DFT results

Calculations on Pt₂ErB₂C in I4/mmm with linear response in PBEsol yield a dimensionless e-ph coupling constant of 1.38.